Computed values

We ran MACE-MPA-0+D3(BJ) (machine-learned potential) on Mg$_{2}$GeSiN$_{4}$ in No. 82 and found that its volume of the conventional unit cell (16 atoms) is 178.9 Å³ and its volume per atom is 11.18 Å³.
We ran DFT (PBE) on IrTe in P63/mmc and found that its cell volume V is 82.84 Å³, its number of formula units Z is 2 and its volume per atom is 20.71 Å³.